{"compound": "cubic gallium arsenide (110)/tetragonal AlInP2(100) [zincblende (110)] heterojunction", "method": "r2SCAN+rVV10 with dielectric-dependent hybrid r2SCAN band edges", "remark": "not checked against measurements", "VBO (film − the substrate) [eV]": 0.71, "CBO (film − the substrate) [eV]": -0.31, "experiment": "the interface of GaAs with In0.5Al0.5P: valence band offset 0.62 eV (GaAs's edge is the higher), conduction band offset 0.31 eV (In0.5Al0.5P's edge is the higher)"}
{"compound": "cubic boron phosphide (110)/tetragonal tin dioxide (110) heterojunction", "method": "r2SCAN+rVV10 with HSE06 band edges", "VBO (film − the substrate) [eV]": 2.42, "CBO (film − the substrate) [eV]": 1.52}
{"compound": "rock-salt sodium iodide (100)/cubic silicon(100) heterojunction, coincidence cell 4", "method": "r2SCAN+rVV10 with HSE06 band edges", "VBO (film − the substrate) [eV]": -2.31, "CBO (film − the substrate) [eV]": 1.04}
{"compound": "R-3c RhF3(01-12) on P63mc GaN(10-10)", "method": "r2SCAN+rVV10 with HSE06 band edges", "VBO (film − the substrate) [eV]": -1.01, "CBO (film − the substrate) [eV]": -1.00}
{"compound": "rhombohedral aluminum fluoride (01-12)/trigonal BaMg2Bi2(10-11) heterojunction, coincidence cell 3", "method": "r2SCAN+rVV10 with HSE06 band edges", "VBO (film − the substrate) [eV]": -9.72, "CBO (film − the substrate) [eV]": 0.459}
{"compound": "tetragonal bismuth oxyselenide (112)/tetragonal magnesium fluoride (101) heterojunction, coincidence cell 2", "method": "r2SCAN+rVV10 with HSE06 band edges", "VBO (film − the substrate) [eV]": 5.13, "CBO (film − the substrate) [eV]": -3.55}
{"compound": "F-43m SiC(110) on Ia-3 Y2O3(110)", "method": "r2SCAN+rVV10 with HSE06 band edges", "VBO (film − the substrate) [eV]": 2.31, "CBO (film − the substrate) [eV]": -1.15}
{"compound": "tetragonal AlInP2(100) [zincblende (110)]/hexagonal zinc sulfide (10-10) [4H polytype] heterojunction", "method": "r2SCAN+rVV10 with HSE06 band edges", "VBO (film − the substrate) [eV]": 0.46, "CBO (film − the substrate) [eV]": -0.79}
{"compound": "R-3c RhF3(01-12) on Cmc21 Si2N2O(110)", "method": "r2SCAN+rVV10 with HSE06 band edges", "VBO (film − the substrate) [eV]": -0.38, "CBO (film − the substrate) [eV]": -3.82}
{"compound": "Fm-3m SrF2(110) on P42/mnm SnO2(100)", "method": "r2SCAN+rVV10 with HSE06 band edges", "VBO (film − the substrate) [eV]": -1.77, "CBO (film − the substrate) [eV]": 4.45}
{"compound": "cubic germanium(100)/cubic lead titanate (100) heterojunction", "method": "r2SCAN+rVV10 with HSE06 band edges", "VBO (film − the substrate) [eV]": 2.51, "CBO (film − the substrate) [eV]": 0.473}
{"compound": "orthorhombic lead zirconate (001)/chalcopyrite copper aluminum ditelluride (001) heterojunction", "method": "r2SCAN+rVV10 with HSE06 band edges", "VBO (film − the substrate) [eV]": -0.12, "CBO (film − the substrate) [eV]": 1.30}
{"compound": "cation-ordered rock-salt lithium orthoniobate (110)/orthorhombic barium zinc fluoride (010) heterojunction", "method": "r2SCAN+rVV10 with HSE06 band edges", "VBO (film − the substrate) [eV]": 2.31, "CBO (film − the substrate) [eV]": 0.628}
{"compound": "cubic gallium nitride (110)/cubic germanium(110) heterojunction", "method": "r2SCAN+rVV10 with HSE06 band edges", "VBO (film − the substrate) [eV]": -2.43, "CBO (film − the substrate) [eV]": -0.10}
{"compound": "orthorhombic silicon diselenide (010)/tetragonal PZT 50/50 (110) [perovskite (100)] heterojunction", "method": "r2SCAN+rVV10 with HSE06 band edges", "VBO (film − the substrate) [eV]": -1.09}
{"compound": "cubic germanium(111)/emplectite BiCuS2(100) heterojunction, coincidence cell 2", "method": "r2SCAN+rVV10 with HSE06 band edges", "VBO (film − the substrate) [eV]": 0.858, "CBO (film − the substrate) [eV]": 0.327}